| crystal | symmetry | method | energy above the ground-state hull [meV atom⁻¹] | energy of cohesion [eV atom⁻¹] | density [g/cc] | formation enthalpy with spin-orbit coupling [eV atom⁻¹] |
|---|---|---|---|---|---|---|
| TlAlMo2O8 | P-3m1 | DFT (r2SCAN) | 0.0 | 5.56 | 4.63 | -2.234 |